At the r2SCAN level, HfZr$_{2}$Si$_{2}$ (P4/mbm) shows a L* of 75, a CIELAB a* of 0.00, a b* of 6 and a CIE 1976 a,b chroma of 6.

At the r2SCAN level, ScZr$_{4}$S$_{8}$ (R$\bar{3}$m) shows a L* of 55, a CIELAB a* of -4, a b* of -19 and a CIE 1976 a,b chroma of 19.